Compound & Space group & Theory & Mean plasma frequency [eV] \\
\hline
AlNi4Ge3 & R3 & r²SCAN, from the Fermi surface & 3.00 \\